Simulation summary

Calculations on Cu₂Cd₃O₅ (#15) (start: r²SCAN+U) with G₀W₀@r2SCAN+U with spin-orbit coupling yield a spin splitting of the conduction band edge (G0W0 on r2SCAN+U with SOC) of 0.20 eV.